First-principles data

With DFT (r2SCAN), we obtain for ScNi (space group Pm-3m, no. 221) a volume of the conventional unit cell of 31.14 Å³ and a number of atoms in the cell of 2.

With DFT (r2SCAN), we obtain for In3Al3Si5O16 (space group P21, no. 4) a volume of the conventional unit cell (54 atoms) of 843.5 Å³.

Calculations on AlSb (space group F-43m) with DFT (PBEsol) yield a unit cell volume of 234.8 Å³ and a number of atoms in the cell of 8.

With DFT (r2SCAN), we obtain for alpha-Bi a unit cell volume (hexagonal axes, 6 atoms) of 219.5 Å³.